Simulation summary

## VCrTe3 (R-3)
PET-OMat-S (machine-learned potential) results
unit cell volume (hexagonal axes): 739.7 Å³
number of atoms in the cell: 30

## Ga3AlPN3 (Pm)
r²SCAN results
unit cell volume (Z = 1): 104.6 Å³
volume per atom: 13.07 Å³